First-principles data

- Na₅WSbSe₂S₆ (I-4, No. 82), element: Na, temperature: 600, vacancies: 2: PET-MAD corrected by r2SCAN, by classical dynamics log10 of Na's tracer diffusion coefficient (or its upper limit) at 600 K with 2% of its sites empty, in dynamics under a potential corrected by DFT -4.72 cm²/s, log ionic conductivity of Na (or its upper limit) at 600 K with 2% of its sites empty 0.27 log₁₀ of S/cm, activation energy of Na's diffusion with 2% of its sites empty, in dynamics under a potential corrected by DFT 0.13 eV